Computed values

rubidium vanadium molybdenum fluoride (Rb2V3MoF12) (space group R-3m); HSE06; largest magnitude of the magnetisation integrated over one V-centred atomic sphere 2.02 Bohr magnetons; largest magnitude of the magnetisation integrated over one Mo-centred atomic sphere 1.75 Bohr magnetons
PdSiTe (space group Pca21), +3% biaxial strain in the (100) plane; SevenNet-l3i5 (machine-learned potential); strain energy 8.109 meV atom⁻¹; direction-averaged in-plane stress σip (positive for tension) 1.962 GPa
Y8C3O2 (space group C2/m), (110) slab; LDA; work function Φ 3.14 eV
C3H7NO2 (space group P212121); r2SCAN+rVV10; electron effective mass 4.70 m₀
4H-SiC (space group P63mc), Ti on Si's site next to a vacancy of C; r2SCAN; (2+/1+) defect level above the top of the valence band 0.48 eV; (1+/0) defect level above the top of the valence band 1.00 eV; (0/1-) defect level above the top of the valence band 1.55 eV; (1-/2-) defect level above the top of the valence band 2.09 eV
Rh4Ni3Ge (space group I4/mmm); r2SCAN; calculated Eg 0.00 eV
a-In40O60 (at.%), germanium at the indium position (Ge(In)), mean over sites; HSE06 (remark: this method missed its lab check; a learned potential made the glass; only 2 of 6 sites gave a value); vertical charge transition level above the VBM, charge -1 to 0 1.11 eV; vertical defect level below Ec, charge state -1 to 0 0.94 eV
zinc vanadium nitride (ZnV2N4) (space group Fd-3m), on the lattice of ZnTa2N4; MACE-MPA-0 (machine-learned potential); lowest ω_opt(Γ) (< 0 if imaginary) -301.4 1/cm